{"formula": "Sc2InGaO6", "sg": "Cm", "xc": "SevenNet-0+D3(BJ) (machine-learned potential)", "unit cell volume [Å³]": 239.8, "number of formula units Z": 2}